{"compound": "Sr2UTiS6", "space_group": "C2/m, No. 12", "method": "r²SCAN", "energy above hull [meV/atom]": 69, "cohesive energy [eV/atom]": 5.08, "states at Fermi level [per eV per atom]": 0.21, "unenhanced Sommerfeld coefficient [mJ/(mol K²)]": 5.0, "density [g/cm³]": 4.51, "formation energy with spin-orbit coupling [eV/atom]": -1.938}
{"compound": "Mg2RhPt", "space_group": "Fm-3m, No. 225", "method": "r²SCAN", "energy above hull [meV/atom]": 0.0, "cohesive energy [eV/atom]": 4.37, "states at Fermi level [per eV per atom]": 0.33, "unenhanced Sommerfeld coefficient [mJ/(mol K²)]": 3.16, "density [g/cm³]": 9.61, "formation energy with spin-orbit coupling [eV/atom]": -0.715}
{"compound": "Y3Ni2In4", "space_group": "P-6, No. 174", "method": "r²SCAN", "energy above hull [meV/atom]": 0.0, "cohesive energy [eV/atom]": 4.07, "states at Fermi level [per eV per atom]": 0.34, "unenhanced Sommerfeld coefficient [mJ/(mol K²)]": 7.11, "density [g/cm³]": 7.20}
{"compound": "BaPd2In4", "space_group": "Pnma", "method": "r²SCAN", "energy above hull [meV/atom]": 2, "cohesive energy [eV/atom]": 3.45, "states at Fermi level [per eV per atom]": 0.36, "unenhanced Sommerfeld coefficient [mJ/(mol K²)]": 5.88, "density [g/cm³]": 7.82}
{"compound": "ScRuGa", "space_group": "P-62m", "method": "r²SCAN", "energy above hull [meV/atom]": 0.0, "cohesive energy [eV/atom]": 5.05, "states at Fermi level [per eV per atom]": 0.49, "unenhanced Sommerfeld coefficient [mJ/(mol K²)]": 3.51, "density [g/cm³]": 7.37}
{"compound": "YNiP", "space_group": "P-6m2, No. 187", "method": "r²SCAN", "energy above hull [meV/atom]": 0.0, "cohesive energy [eV/atom]": 5.39, "states at Fermi level [per eV per atom]": 0.46, "unenhanced Sommerfeld coefficient [mJ/(mol K²)]": 3.24, "density [g/cm³]": 5.85}
{"compound": "Ta4NbMo", "space_group": "C2/m, No. 12", "method": "r²SCAN", "energy above hull [meV/atom]": 13, "cohesive energy [eV/atom]": 7.39, "states at Fermi level [per eV per atom]": 1.08, "unenhanced Sommerfeld coefficient [mJ/(mol K²)]": 15.36, "density [g/cm³]": 14.39, "formation energy with spin-orbit coupling [eV/atom]": -0.077}
{"compound": "TiNbC", "space_group": "P3m1", "method": "r²SCAN", "energy above hull [meV/atom]": 69, "cohesive energy [eV/atom]": 6.87, "states at Fermi level [per eV per atom]": 0.56, "unenhanced Sommerfeld coefficient [mJ/(mol K²)]": 3.93, "density [g/cm³]": 6.22}
{"compound": "MoPt9Cu2", "space_group": "P4/mmm", "method": "r²SCAN", "energy above hull [meV/atom]": 30, "cohesive energy [eV/atom]": 5.57, "states at Fermi level [per eV per atom]": 0.97, "unenhanced Sommerfeld coefficient [mJ/(mol K²)]": 27.4, "density [g/cm³]": 18.66, "formation energy with spin-orbit coupling [eV/atom]": -0.179}
{"compound": "Ba6Au2Zn", "space_group": "Fmmm", "method": "r2SCAN+rVV10", "energy above hull [meV/atom]": 0.0, "cohesive energy [eV/atom]": 2.92, "states at Fermi level [per eV per atom]": 0.93, "unenhanced Sommerfeld coefficient [mJ/(mol K²)]": 19.62, "density [g/cm³]": 5.76, "formation energy with spin-orbit coupling [eV/atom]": -0.397}
{"compound": "ScTaNi2Pt4", "space_group": "Pmm2, No. 25", "method": "r²SCAN", "energy above hull [meV/atom]": 56, "cohesive energy [eV/atom]": 6.27, "states at Fermi level [per eV per atom]": 0.54, "unenhanced Sommerfeld coefficient [mJ/(mol K²)]": 10.16, "density [g/cm³]": 15.85, "formation energy with spin-orbit coupling [eV/atom]": -0.759}
{"compound": "Mn3TiS6", "space_group": "R3", "method": "r²SCAN", "energy above hull [meV/atom]": 61, "cohesive energy [eV/atom]": 4.28, "states at Fermi level [per eV per atom]": 0.25, "unenhanced Sommerfeld coefficient [mJ/(mol K²)]": 5.9, "density [g/cm³]": 3.67}